DFT results

Q: What does r2SCAN with HSE06 band edges give for a Li-on-Sr substitution in SrSc2(SeO3)4 (P-1, No. 2) (growth conditions giving the lowest defect formation energy) (remark: further charges may be stable)?
A: The formation energy with the Fermi level at midgap is -0.13 eV.

Q: What does r2SCAN+rVV10 with HSE06 band edges give for the Pnma Zr3N4 (101)/P42/mnm SnO2 (100) heterointerface?
A: The ΔE_v (Zr3N4 relative to SnO2) is 2.97 eV and the ΔE_c (Zr3N4 relative to SnO2) is 2.08 eV.

Q: What does r²SCAN give for LiEu2Fe2N3 (C2/c, No. 15)?
A: The mean Bader charge on lithium atoms is 0.84 e, the mean Bader charge on europium atoms is 1.44 e, the mean Bader charge on iron atoms is 0.57 e and the mean Bader charge on nitrogen atoms is -1.62 e.

Q: What does HSE06+SOC give for electrons in YInTeO6 (P-31c, No. 163)?
A: The thermopower at 900 K for a doping level of 1e+18 cm⁻³ is -523 μV/K, the thermopower at 900 K for a doping level of 1e+19 cm⁻³ is -326 μV/K and the thermopower at 900 K for a doping level of 1e+20 cm⁻³ is -148 μV/K.

Task: estimate the r2SCAN+rVV10 result for Bi4SnTe7 (P-3m1, No. 164).
Answer: main component V_zz of the EFG tensor at Sn 0.67 ×10²¹ V/m² and η_Q(Sn) 0.00

Task: estimate the HSE06 result for BaPbMnO4 (Fmm2, No. 42) (at the lattice parameters of BaCaMnO4).
Answer: theoretical band gap 1.15 eV

Q: What does r²SCAN give for GdScV2O8 (I-4m2, No. 119)?
A: The magnetization is 0.53 T.

Q: What does PBEsol, with the gap widened to HSE06's give for Ti3GeO8 (C222, No. 21)?
A: The high-frequency dielectric constant with the band gap corrected to the HSE06 value is 5.0 and the ε_static (E_g widened to the HSE06 value) is 29.1.

Q: What does r²SCAN give for FeRh2 (I41/amd, No. 141)?
A: The N(E_F) is 0.85 per eV per atom.

Task: estimate the r2SCAN+SOC result for LaCo12B6 (R-3m).
Answer: spin magnetisation 0.59 T
Experiment gives it a saturation moment per atom of 0.285 μB (5 K, at 5 T).

Q: What does r2SCAN+rVV10 shifted to the HSE06 gap give for NaHS4 (P-1, No. 2)?
A: The refractive index extrapolated to infinite wavelength is 2.24, the ε_∞ is 5.02, the real part of the complex refractive index at 589 nm is 2.93, the long-wavelength Δn is 0.622, the optical anisotropy Δn (589 nm) is 1.940 and the photon energy hν at the 1 per micron onset of direct absorption is 1.77 eV.

Q: What does r²SCAN give for the (001) surface of Cu2BeSiS4 (I-42m) (ending in half a plane of Cu over 2 S, from the bulk band edges)?
A: The E_vac − E_VBM is 4.46 eV.

Q: What does r²SCAN give for Ta5Ge (C2/m)?
A: The theoretical band gap is 0.00 eV.

Q: What does LDA give for a ScCo4Sb2(100) slab (P42/mnm, No. 136) (7.3 Å slab)?
A: The theoretical band gap is 0.00 eV.

Q: What does r2SCAN+rVV10 with HSE06 band edges give for a F-on-S substitution in BiS2 (C2/m, No. 12) (Wyckoff 4i, x = 0.16, y = 0, z = 0.84, growth conditions giving the defect its lowest formation energy)?
A: The formation energy with the Fermi level at midgap is 0.86 eV.

Q: What does r2SCAN+U give for V4OF11 (P1)?
A: The nearest-neighbour V–O distance is 1.65 Å and the nearest-neighbour V–F distance is 1.90 Å.